DFT results

When Mn on Ga's site in Lu3Ga5O12 (Ia-3d) (site 24d at 0.38 0 0.25) is calculated with r²SCAN with HSE06 band edges, the no-phonon line energy for hole trapping by the defect in charge state 0 is 2.62 eV, the Franck–Condon shift for hole capture at charge 0 is 1.15 eV, the mean energy of the phonons coupled to hole capture by a centre of charge 0 is 66 meV, the S (Huang–Rhys, lower bound) for h⁺ capture at q = 0 is 17.4, the classical barrier for nonradiative hole capture in charge state 0 is 0.47 eV and the vertical emission energy for radiative hole capture by the 0 state is 1.47 eV.
We ran r²SCAN on Sc6MnRu5 (Immm) and found that its ρλ along the worst axis is 15.5 ×10⁻¹⁶ Ω m².
When Mg replacing Cu in monoclinic SrCuTaS4 (P2_1/m, no. 11) (substituted fraction x = 1/4) is calculated with BLYP, the net μ_spin per cell is 1 μB and the highest spin magnetic moment among all atomic sites is 0.527 μB.
We ran HSE06 + SOC on rhombohedral ordered In0.5Ga2.5As2 (R3m, no. 160) and found that its Seebeck tensor component S_aa at room temperature without doping is -2 μV/K, its Seebeck tensor component S_aa at 600 K without doping is -3 μV/K, its thermopower S (undoped, c direction, 300 K) is 92 μV/K, its thermopower S (undoped, c direction, 600 K) is 130 μV/K and its thermopower S (undoped, c direction, 900 K) is 151 μV/K.